Ba₂SrLaSe₄ (P2/m, #10) by r2SCAN+rVV10 → average QTAIM charge of Ba 1.34 e, average QTAIM charge of Sr 1.47 e, average QTAIM charge of La 1.73 e, average QTAIM charge of Se -1.47 e
NdMgPt (P-62m, #189) by r²SCAN → plasma frequency 3.44 eV, Fermi-surface rms average of vF 3.48 ×10⁵ m/s, product of electrical resistivity ρ and carrier mean free path λ 15.9 ×10⁻¹⁶ Ω m², minimum unscreened plasma frequency 2.94 eV, ħω_p (max) 4.27 eV, ρ × λ (best axis) 10.9 ×10⁻¹⁶ Ω m²
WPd₂Cu (Fmmm, #69) by PBEsol (remark: doubtful: it relaxed to a cell whose proportions differ from the given one's by over 8%) → electronic DOS in a window of about ±0.4 eV centered on the Fermi energy 0.743 states/eV per atom
Cu₂SeS (P2₁, #4) by HSE12s → electronic DOS in a window of about ±0.4 eV centered on the Fermi energy 0.051 states/eV per atom
Nb₂VW₈ (C2/m, #12) by r²SCAN → stiffness coefficient c46 1.6 GPa
VW, (001) film, about 9 Å thick ({110} on the underlying cubic axes) by LDA → electronic DOS in a window of about ±0.2 eV centered on the Fermi energy 0.917 states/eV per atom
La₂Ir₃PtSi₄ (P-4m2, #115) by r²SCAN → plasma frequency 3.92 eV, Fermi-surface rms average of vF 4.73 ×10⁵ m/s, product of electrical resistivity ρ and carrier mean free path λ 16.1 ×10⁻¹⁶ Ω m², minimum unscreened plasma frequency 2.04 eV, ħω_p (max) 4.59 eV, ρ × λ (best axis) 12.0 ×10⁻¹⁶ Ω m²
FeSnSbO₆ (P4₂nm, #102) by r2SCAN+U → average phonon frequency of the Fe atoms 249 1/cm, average phonon frequency of the Sn atoms 212 1/cm, average phonon frequency of the Sb atoms 240 1/cm, average phonon frequency of the O atoms 470 1/cm
IrPt3 (P4/mmm) by N12-SX (remark: doubtful) → electronic DOS in a window of about ±0.2 eV centered on the Fermi energy 0.896 states/eV per atom
Ag₂Zn₃Al₃ (R32, #155) by PBEsol (remark: doubtful) → electronic DOS in a window of about ±0.2 eV centered on the Fermi energy 0.176 states/eV per atom
AgZnPS₄(1 0 0) surface (I-4, #82), 5.7 Å slab by HSE06 → surface ionisation energy 6.80 eV
WRu3 (P63/mmc) by Eliashberg theory (on r2SCAN's linear response, with PBEsol's spin-orbit correction) → Sommerfeld constant from r2SCAN with any spin-orbit coupling correction included 20.29 mJ/(mol K²), anisotropic Eliashberg Tc with the r2SCAN functional (incl. SOC correction, if any) 10.7 K, electron-phonon coupling parameter λel-ph 0.89, isotropic Eliashberg Tc (r2SCAN, SOC-corrected where applicable) 9.7 K, r2SCAN Fermi-surface spread of the superconducting gap Δk, including any spin-orbit correction 40 %, clean-limit λL (r2SCAN, SOC-corrected where applicable) 51 nm
RbSn₄S₈ (C2/m, #12), absolute temperature 300 K by r2SCAN+rVV10 → median heat-carrier speed in the least thermally conductive direction 1.0 km/s, median lifetime of phonons carrying heat along the worst-conducting direction 16 ps
GdPtAs (P6₃/mmc, #194) by r²SCAN → dNN(Pt–As) 2.49 Å, dNN(Gd–Pt) 3.07 Å, dNN(Gd–As) 3.08 Å
La₃Al₄Ge₂ (C2/m, #12) by OFR2 → electronic DOS in a window of about ±0.4 eV centered on the Fermi energy 0.382 states/eV per atom
YAg(CO3)2 (C2/c) by r²SCAN → electronic dielectric constant 3.12, ε_ion 5.28, refractive index n 1.77, refractive index anisotropy (Δn) 0.145, sub-bandgap reflectance 0.077, electronic contribution to the polarizability 12.2 Å³ per formula unit
crystalline Ru₃Ta/HfSiO₄ gate stack, with 2 O/nm² at the interface by r²SCAN (remark: a learned potential made the glass; this method failed its lab check) → WF_eff 4.734 eV
Co₇Ni₂Ir (C2/m, #12) by r²SCAN → zz component of the Ni electric-field-gradient tensor in its principal axis system -1.12 ×10²¹ V/m², Ni quadrupolar coupling constant CQ (absolute value) 4.37 MHz, highest-frequency Ni NQR line 2.19 MHz
Ba2SrO3 (Immm), holes by HSE06 with spin–orbit coupling → Seebeck coefficient (1e+18 cm⁻³ doping, 900 K) 796 uV/K, Seebeck coefficient (1e+19 cm⁻³ doping, 900 K) 598 uV/K, Seebeck coefficient (1e+20 cm⁻³ doping, 900 K) 400 uV/K, Seebeck coefficient (1e+21 cm⁻³ doping, 900 K) 204 uV/K
RbCdInF₆ (Imma, #74) by r²SCAN → zz component of the In electric-field-gradient tensor in its principal axis system 5.85 ×10²¹ V/m², asymmetry parameter of the electric field gradient at In 0.55, In quadrupolar coupling constant CQ (absolute value) 109 MHz, highest-frequency In NQR line 17.8 MHz
Zr₂Ir₂Ga (Immm, #71) by r²SCAN → bare intraband plasma frequency ħω_p 4.38 eV, smallest principal Drude plasma energy ħω_p 3.34 eV, lowest plasmon energy 14.07 eV, Q_LSP (−ε′/ε″) at 633 nm 0.04, percentage of solar radiation absorbed by an opaque slab 44 %, luminous transmittance T_lum for a 10 nm thin film 36 %
Li₈Au (I4/mmm, #139) by r²SCAN → mass per unit volume 2.59 g/cm3, E_hull (compound itself excluded from the hull) 14 meV/atom, cohesive energy 1.95 eV per atom, N(EF) 0.39 per eV per atom
MgIrCuGa (F-43m, #216) by SG4 → lowest zone-center optical phonon frequency (negative if imaginary) 116.7 1/cm
Ga₀.₉La₀.₁O₁.₅/GaN heterojunction by dielectric-dependent PBE0 (remark: a learned potential made the glass) → calculated Eg of the dielectric 4.921 eV
Hf₃IrN (Cmcm, #63) by r²SCAN → formation energy from the elements -1.31 eV per atom
Sn₂Te₃ (R-3m, #166) by r2SCAN+rVV10 → bandgap calculated with spin–orbit coupling (SOC) 0.00 eV
TiRhCuIn (F-43m, #216) by r²SCAN → partial DOS of Ti 3d states at EF per eV and Ti atom 1.73, partial DOS of Rh 4d states at EF per eV and Rh atom 0.48, partial DOS of Cu 3d states at EF per eV and Cu atom 0.28, partial DOS of In 5s states at EF per eV and In atom 0.030, partial DOS of In 5p states at EF per eV and In atom 0.43
Lu₂Ti₂O₇ (lutetium titanate) (C2/m, #12), [001] axis strained by +3%, remaining dimensions unchanged by HSE06 → lowest zone-center optical phonon frequency (negative if imaginary) 100.8 1/cm
BaSrGeO4 (P212121) by HSE06 → electronic dielectric constant 3.27, refractive index n 1.81, refractive index anisotropy (Δn) 0.034, sub-bandgap reflectance 0.083, electronic contribution to the polarizability 11.3 Å³ per formula unit
La₂AlN₃ (C2/c, #15) by r2SCAN with spin–orbit coupling → spin-splitting energy ΔE (VB) 0.00 meV, linear-in-k valence-band spin-splitting parameter 0.00 eV Å, magnitude of the conduction-band spin splitting 0.00 meV, spin-splitting coefficient α for conduction electrons 0.00 eV Å
Mg₃PdPt₂In₃ (P-62m, #189) by r²SCAN → plasma frequency 5.23 eV, Fermi-surface rms average of vF 8.32 ×10⁵ m/s, product of electrical resistivity ρ and carrier mean free path λ 16.1 ×10⁻¹⁶ Ω m², minimum unscreened plasma frequency 4.56 eV, ħω_p (max) 5.54 eV, ρ × λ (best axis) 15.3 ×10⁻¹⁶ Ω m²
LaVO4 (I41/a), started as C2/c by HSE06+BSE (remark: doubtful) → binding energy Eb of the lowest-energy direct exciton 1.233 eV, spectral position of the lowest-energy bright exciton 3.840 eV, n_BSE(589 nm) 2.260